Simulation summary

compound  space group  case  method  remark  result
Tl₂U₃OsO₁₂  Cm, monoclinic  -  r²SCAN  -  atomic volume 18.3 Å3/atom
Zn0.4375Cd0.5625S/GaAs on Ge(110)  -  -  HSE06 + spin-orbit coupling  -  valence band offset Ev(Zn₀.₄₃₇₅Cd₀.₅₆₂₅S) − Ev(GaAs) -1.520 eV; calculated energy gap of Zn₀.₄₃₇₅Cd₀.₅₆₂₅S 2.505 eV; calculated energy gap of GaAs 1.306 eV
P63/mmc Mg(10-10) on Pnna GeAsSe(001)  -  -  r2SCAN+rVV10 with HSE06 band edges  this method failed a lab check: a barrier's change between two metals on one substrate  n-type barrier height 0.99 eV; p-type barrier height 1.29 eV
Sc₂S₂Se  Immm, orthorhombic  -  PBEsol on HSE06 bands + spin-orbit coupling  -  μn (directional avg., T = 300 K) 80.45 cm² V⁻¹ s⁻¹; electron mobility μe in the loading direction at T = 300 K 65.01 cm² V⁻¹ s⁻¹; average μe perpendicular to the stress direction at T = 300 K 88.17 cm² V⁻¹ s⁻¹; μh (300 K, directional average) 118.6 cm² V⁻¹ s⁻¹; μp (∥ stress, 300 K) 87.94 cm² V⁻¹ s⁻¹; μp (⊥ stress, avg., 300 K) 134.0 cm² V⁻¹ s⁻¹
La₅AsTe₄  I4/mmm, tetragonal  -  r2SCAN+rVV10  -  average QTAIM charge of La 1.52 e; average QTAIM charge of As -1.82 e; average QTAIM charge of Te -1.45 e
PaVO₅  C2/c, monoclinic  -  r²SCAN  -  net spin moment 0.00 μ_B/atom
crystalline MgZr gate electrode on a-HfO₂, with 2 O/nm² at the interface  -  -  r²SCAN  a learned potential made the glass; this method failed its lab check  effective work function of the metal on the dielectric 3.411 eV
Cu₄Ge₂Se₃S₃  Pmm2, orthorhombic  1 + 1 superlattice  vdW-DF  -  DOS within ~0.4 eV of EF 0.174 states/eV per atom